Simulation summary

[DFT-PBEsol] Fe2 Si2 U1 [I4/mmm]: net magnetic moment = 0.29 μB/formula unit
[DFT-r2SCAN] BaCaB4C4 [P4/nbm]: net magnetic moment = 0.00 μB/formula unit
[r2SCAN+D4] Bi3 Cl3 Mo1 O6 [P21/m]: net magnetic moment = 0.00 μB/formula unit
[DFT (LDA)] F6 Mn1 Si1 [P4/mmm] (remark: another spin order may be lower): net magnetic moment = 4.62 μB/formula unit
[vdW-DF-cx] Ba1 Bi2 O6 [P-31m]: net magnetic moment = 0.00 μB/formula unit
[DFT-r2SCAN] F6 La1 Pd1 [P-1]: net magnetic moment = 0.00 μB/formula unit
[DFT (LDA)] Ni2CoSn [F-43m]: net magnetic moment = 0.00 μB/formula unit
[r2SCAN+rVV10] Cs1 I2 Li1 [Cmc21]: net magnetic moment = 0.00 μB/formula unit
[r2SCAN+rVV10] CaAs2O6 [P-31m]: net magnetic moment = 0.00 μB/formula unit
[r2SCAN+rVV10] Lu4 Pb1 Se3 [I4/mmm]: net magnetic moment = 0.00 μB/formula unit
[r2SCAN+rVV10] I6 Pt1 Ra1 [C2/c]: net magnetic moment = 0.00 μB/formula unit
[LAK] O6 Pb2 Ru1 Ta1 [Pmm2] (remark: another spin order may be lower): net magnetic moment = 1.0 μB/formula unit
[DFT-r2SCAN] Ca1 Te4 Y2 [P2/m]: net magnetic moment = 0.00 μB/formula unit
[DFT-r2SCAN] Cu2 Ge2 Zn1 [P-3m1]: net magnetic moment = 0.00 μB/formula unit
[DFT-PBE] Co1 Cr6 N2 Ru1 [P4/mmm] (remark: another spin order may be lower): net magnetic moment = 1.33 μB/formula unit
[r2SCAN+rVV10] ZrTiHSe [P4/nmm]: net magnetic moment = 0.00 μB/formula unit
[DFT-r2SCAN] As1 N2 Pu4 Sb2 [C2/m]: net magnetic moment = 0.00 μB/formula unit
[DFT-r2SCAN] Chevrel-phase TlMo6S8 (remark: the magnetic order is undecided): net magnetic moment = 1.1 μB/formula unit
[DFT-PBEsol] Ru2CoAl2 [I4/mmm] (remark: another spin order may be lower): net magnetic moment = 2.68 μB/formula unit
[DFT-r2SCAN] Na3 Ni2 O5 [C2/m]: net magnetic moment = 1.28 μB/formula unit
[DFT-r2SCAN] Br3 Ca2 Gd1 Si1 [P4/mmm] (remark: the magnetic order is undecided): net magnetic moment = 7.01 μB/formula unit
[DFT (LDA)] Co1 Mn1 Ni1 Pd1 [Pmm2] (remark: another spin order may be lower): net magnetic moment = 5.12 μB/formula unit
[DFT-r2SCAN] Ag1 As2 Mn1 Sr1 [I-4m2] (remark: another spin order may be lower): net magnetic moment = 4.01 μB/formula unit
[r2SCAN+U] Sr3Co3Te2O12 [R3]: net magnetic moment = 0.00 μB/formula unit